Computed values

Calculations on TlLaI in P-3m1 with r2SCAN+rVV10 yield a formation energy of -1.12 eV per atom.

Calculations on Co2(OH)3Br (cobalt hydroxybromide) in C2/m, no. 12 with r2SCAN+U yield an energy above hull of 0.0 meV/atom and a density of 4.00 g/cm³.

Calculations on GdI2Br in C2/m with HSE yield a theoretical layer band gap of 4.10 eV.

Calculations on K2 Sb2 Se1 Te3 in P1, no. 1 with r2SCAN+rVV10 yield an energy above hull of 27 meV/atom, a cohesive energy of 2.84 eV/atom, a density of 4.36 g/cm³ and a formation energy with spin-orbit coupling of -0.629 eV/atom.